## PdCuAu4 (C2/m, No. 12)
r2SCAN results
remark: elastically unstable
stiffness matrix element C44: 12.6 GPa
stiffness matrix element C55: 38.8 GPa
stiffness matrix element C66: 18.6 GPa
stiffness matrix element C15: -5.4 GPa
stiffness matrix element C25: 34.4 GPa
stiffness matrix element C35: -1.3 GPa

## LaNiO2(O2) (P-1, No. 2)
r2SCAN+U results
stiffness matrix element C24: -0.1 GPa
stiffness matrix element C25: 7.0 GPa
stiffness matrix element C26: -19.3 GPa
stiffness matrix element C34: -28.7 GPa
stiffness matrix element C35: 21.1 GPa
stiffness matrix element C36: -5.7 GPa

## Mg2MnSc3S8 (C2/m, No. 12)
r2SCAN results
stiffness matrix element C11: 112 GPa
stiffness matrix element C12: 54.4 GPa
stiffness matrix element C13: 49.2 GPa
stiffness matrix element C22: 121 GPa
stiffness matrix element C23: 47.7 GPa
stiffness matrix element C33: 128 GPa

## magnesium hydride (Pbca, No. 61)
r2SCAN results
stiffness matrix element C11: 110 GPa
stiffness matrix element C12: 12.3 GPa
stiffness matrix element C13: 20.4 GPa
stiffness matrix element C22: 113 GPa
stiffness matrix element C23: 37.5 GPa
stiffness matrix element C33: 132 GPa

## Sc5Zr2 (C2/c, No. 15)
r2SCAN results
stiffness matrix element C46: -2.0 GPa

## Pb3Fe2F12 (P-1, No. 2)
r2SCAN+U results
stiffness matrix element C44: 21.6 GPa
stiffness matrix element C55: 29.1 GPa
stiffness matrix element C66: 22.7 GPa
stiffness matrix element C14: 0.9 GPa
stiffness matrix element C15: -5.5 GPa
stiffness matrix element C16: 7.3 GPa

## WPd4Pt4 (I4/mmm)
r2SCAN results
stiffness matrix element C11: 351 GPa
stiffness matrix element C12: 148 GPa
stiffness matrix element C13: 205 GPa
stiffness matrix element C33: 319 GPa
stiffness matrix element C44: 108 GPa
stiffness matrix element C66: 50.0 GPa

## Zn3FeInO6 (R3m, No. 160)
r2SCAN+U results
stiffness matrix element C11: 243 GPa
stiffness matrix element C12: 145 GPa
stiffness matrix element C13: 111 GPa
stiffness matrix element C33: 255 GPa
stiffness matrix element C44: 47.8 GPa
stiffness matrix element C14: -4.7 GPa

## Fe2Ni8Ir (C2/m)
r2SCAN results
stiffness matrix element C44: 146 GPa
stiffness matrix element C55: 70.7 GPa
stiffness matrix element C66: 148 GPa
stiffness matrix element C15: -25.1 GPa
stiffness matrix element C25: 5.6 GPa
stiffness matrix element C35: 25.0 GPa

## PrCu3Ru4O12 (Im-3, No. 204)
r2SCAN results
stiffness matrix element C11: 401 GPa
stiffness matrix element C12: 154 GPa
stiffness matrix element C44: 75.4 GPa

## C20H24N6NiO4 (P-1, No. 2)
r2SCAN+rVV10 results
stiffness matrix element C24: 3.2 GPa
stiffness matrix element C25: -6.0 GPa
stiffness matrix element C26: -2.7 GPa
stiffness matrix element C34: -0.4 GPa
stiffness matrix element C35: -1.3 GPa
stiffness matrix element C36: -0.2 GPa

## Nb7Fe6B8 (P6/m, No. 175)
r2SCAN results
stiffness matrix element C11: 453 GPa
stiffness matrix element C12: 110 GPa
stiffness matrix element C13: 139 GPa
stiffness matrix element C33: 417 GPa
stiffness matrix element C44: 199 GPa